Q: What does DFT (r2SCAN) give for the XPS Ba 3d signal of Ruddlesden-Popper Ba₂ZrO₄ in I4/mmm (reference: barium, in space group 229)?
A: The binding energy from the valence band top is 778.15 eV, the binding energy shift is -2.35 eV, the initial state part of the shift is -4.14 eV and the screening part of the shift is 1.78 eV.

Q: What does hybrid DFT (HSE06) give for the XPS Ga 2p3/2 signal of rhombohedral GaAlO₃ in R32?
A: The binding energy from the valence band top is 1111.82 eV.

Task: estimate the DFT (r2SCAN) result for the Sb 3d core level of SrMnSbF in P4/nmm (reference: antimony, in space group 166).
Answer: binding energy from the valence band top 527.17 eV, binding energy shift -1.03 eV, initial state part of the shift -1.60 eV and screening part of the shift 0.58 eV

Q: What does hybrid DFT (HSE06) give for the XPS S 2p3/2 signal of cubic Zn₄B₆O₁₂S in I4̄3m?
A: The binding energy from the valence band top is 159.61 eV.

Task: estimate the hybrid DFT (HSE06) result for the XPS S 2p3/2 signal of molybdenite (molybdenum disulfide) in P6₃/mmc.
Answer: binding energy from the valence band top 161.39 eV

Q: What does hybrid DFT (HSE06) give for the F 1s core level of α-CaAlF5 in C2/c?
A: The binding energy from the valence band top is 680.05 eV.

Task: estimate the hybrid DFT (HSE06) result for the O 1s core level of gamma-MnO2 in C2/m.
Answer: binding energy from the valence band top 526.93 eV

Q: What does hybrid DFT (HSE06) give for the XPS Sb 3d5/2 signal of hexagonal NaBeSb in P6₃/mmc?
A: The binding energy from the valence band top is 524.36 eV.